Computed values

silicon phosphide [R3m]; r2SCAN+rVV10; bulk elastic modulus 42 GPa
Nb₄AlSnC₂ [P-6m2]; r2SCAN; bulk elastic modulus 174 GPa
NdTa₃O₉ [P2₁/m]; r2SCAN; bulk elastic modulus 146 GPa
Th₃SeS₂ [P-3m1]; LDA; bulk elastic modulus 129 GPa
La₄N₂Te₂S [C2/m]; r2SCAN+rVV10; bulk elastic modulus 58 GPa
Ti₈Bi₂Te [C2/m]; r2SCAN; bulk elastic modulus 101 GPa
Y₂RhIrGa₂ [Pmc2₁]; r2SCAN; bulk elastic modulus 122 GPa
Ca₂MgAu₂ [P4/mbm]; r2SCAN; bulk elastic modulus 53 GPa
MgTiZnIn [Pmmm]; r2SCAN; bulk elastic modulus 80 GPa
TiPt₂Ga [P6₃/mmc]; PET-OMat-S (machine-learned potential); bulk elastic modulus 179 GPa
Fr₂ZnCdAs₂ [P-6m2], SL with (m, n) = (1, 1); HSE12s; bulk elastic modulus 28 GPa
SrAu₂GeSe₄ [I222]; r2SCAN+rVV10; bulk elastic modulus 33 GPa
Hf₂CoPd [Fm-3m]; r2SCAN; bulk elastic modulus 153 GPa
SrCuZnGe₂ [I-4m2]; r2SCAN; bulk elastic modulus 73 GPa
Ti4AsSiN2 [P-6m2]; PBEsol; bulk elastic modulus 190 GPa
La₂ScAu₃Ga₄ [P-4m2]; r2SCAN; bulk elastic modulus 92 GPa
In3GaTeSeS2 [Cm]; PET-OMat-S+D3(BJ) (machine-learned potential); bulk elastic modulus 28 GPa
Zr₅Mn₄Rh [P4/mmm]; r2SCAN; bulk elastic modulus 91 GPa
Sc2Rh5ZnB2 [P4/mbm]; r2SCAN; bulk elastic modulus 205 GPa
MgZrCo [Cmcm]; r2SCAN; bulk elastic modulus 70 GPa
Ba₂BN₂F [Pnma]; r2SCAN; bulk elastic modulus 62 GPa
Fe₇Ni₃ [C2/m]; r2SCAN; bulk elastic modulus 186 GPa
Ba₆Sr₅Ca [Immm]; r2SCAN; bulk elastic modulus 10 GPa
PrOs₄B₄ [P4₂/n]; r2SCAN; bulk elastic modulus 270 GPa